Calculated properties

Compound  Symmetry  Functional  Result
trigonal GeBi2Sb2Te7  P3m1  LDA  volume of the conventional unit cell (12 atoms) 372.7 Å³; volume per atom 31.06 Å³
monoclinic ordered Hf0.5Ti0.5S2  P21/m  r²SCAN  volume of the conventional unit cell (12 atoms) 227.9 Å³
tetragonal K3PdF5  P4/mbm  r²SCAN+rVV10  volume of the conventional unit cell (Z = 2) 299.7 Å³; volume per atom 16.65 Å³
monoclinic Ge4Si3C  Pm  GGA-PBE  volume of the conventional unit cell 153.2 Å³; number of atoms in the cell 8
orthorhombic CaYbAgSi3  Fmmm  r²SCAN  volume of the conventional unit cell 995.0 Å³; number of formula units Z 8
orthorhombic Ag4Cu3Pd3  Cmmm  EAM (force field)  volume of the conventional unit cell 298.7 Å³; number of formula units Z 2
monoclinic ordered Rb0.5K0.5AlTaO3F3  Cm  r²SCAN  volume of the conventional unit cell 518.0 Å³; number of atoms in the cell 36
hexagonal YCu3Ga2  P63/mmc  r²SCAN  volume of the conventional unit cell 192.4 Å³; number of atoms in the cell 12; volume per atom 16.04 Å³
orthorhombic Nb3Cr  Immm  HSE  volume of the conventional unit cell (8 atoms) 130.0 Å³; volume per atom 16.25 Å³
trigonal Hf3SnSe7Te  P3m1  rev-vdW-DF2  volume of the conventional unit cell 312.1 Å³; number of atoms in the cell 12
monoclinic ordered Sn3.5Ge3Si0.5Pb  Pm  SevenNet-l3i5 (machine-learned potential)  volume of the conventional unit cell 493.5 Å³; number of atoms in the cell 16
rhombohedral PbSnPBi  R3m  MACE-MPA-0 (machine-learned potential)  volume of the conventional unit cell (hexagonal axes) 411.9 Å³; number of formula units Z 3; volume per atom 34.33 Å³
orthorhombic CsHgBr3  Pmm2  r²SCAN+rVV10  volume of the conventional unit cell (Z = 1) 174.3 Å³; volume per atom 34.87 Å³
monoclinic EuHfGe2O7  C2  r²SCAN  volume of the conventional unit cell (22 atoms) 302.5 Å³
monoclinic WSSe  Pm  r²SCAN+D3(BJ)-ATM  volume of the conventional unit cell (Z = 4) 234.1 Å³
rhombohedral TiRuO3  R-3  HISS  volume of the conventional unit cell (hexagonal axes, Z = 6) 308.6 Å³